| Crystal | Symmetry | System | Method | Result |
|---|---|---|---|---|
| Cu2InAlTeSe3 | P1 | - | PBEsol | elastic Debye temperature 245.7 K |
| ScPdAs | F-43m | - | LDA (VWN) | theoretical smallest direct gap 0.426 eV |
| MnPtSeO6 | P-31c | - | r²SCAN+U | formation energy -1.1 eV/atom |
| Ba2Au3InSn4 | P-4m2 | - | r²SCAN | unscreened plasma energy of free electrons 4.09 eV; least unscreened plasma energy over polarisations 2.57 eV; lowest plasmon 11.20 eV; plasmonic quality −ε1/ε2 at 633 nm 0.02; sunlight absorbed by an opaque piece 42 %; daylight through a 10 nm film 25 % |
| C15H18O5 | P21 | - | r²SCAN+rVV10 | theoretical least direct gap 2.93 eV |
| Ti4SiC2Sb | P-6m2 | - | r²SCAN | field gradient Vzz (Si) -8.41 ×10²¹ V/m²; field gradient's asymmetry (Si) 0.00; field gradient Vzz (C) 0.15 ×10²¹ V/m²; field gradient's asymmetry (C) 0.00; field gradient Vzz (Sb) -26.5 ×10²¹ V/m²; field gradient's asymmetry (Sb) 0.00 |
| InCrTe4 | C2/m | - | r²SCAN+rVV10 | elastic constant (C44) 27.9 GPa; elastic constant (C55) 22.9 GPa; elastic constant (C66) 4.8 GPa; elastic constant (C15) -10.2 GPa; elastic constant (C25) 6.4 GPa; elastic constant (C35) -7.4 GPa |
| Nb9MoO25 | C2 | - | r²SCAN+U | elastic constant (C44) 49.0 GPa; elastic constant (C55) 82.1 GPa; elastic constant (C66) 49.7 GPa; elastic constant (C15) 47.5 GPa; elastic constant (C25) -0.2 GPa; elastic constant (C35) -48.1 GPa |
| Ba2BiTe | Cmcm | - | r²SCAN+rVV10 | electrons per atom (filled shells, Ba 5p) 6.0; band centre from the Fermi level (filled shells, Ba 5p) -14.13 eV; electrons per atom (filled shells, Bi 6s) 1.9; band centre from the Fermi level (filled shells, Bi 6s) -10.35 eV; electrons per atom (filled shells, Bi 6p) 4.3; band centre from the Fermi level (filled shells, Bi 6p) -1.79 eV |
| Sm3FeAlS7 | P63 | - | r²SCAN | field gradient Vzz (Fe) 15.4 ×10²¹ V/m²; field gradient's asymmetry (Fe) 0.10; field gradient Vzz (Al) -0.21 ×10²¹ V/m²; field gradient's asymmetry (Al) 0.29; quadrupole coupling size (Al) 0.749 MHz; highest NQR line (Al) 0.221 MHz |
| YTiAsO | P4/nmm | - | r²SCAN | daylight through a 10 nm film 60 %; width of hyperbolic range 0.92 eV; mean interband ε2 from 800 to 2500 nm 4.1 |
| CaGa2S4 | Cccm | at 300 K | r²SCAN | median free path (heat carriers) 20 nm; median speed (heat carriers) 2.7 km/s; median lifetime (heat carriers) 6.5 ps |